Calculated properties

| formula | space group | functional | atomic volume [A^3/atom] |
|---|---|---|---|
| GePt4 | I4_1/amd, no. 141 | r²SCAN | 16.1 |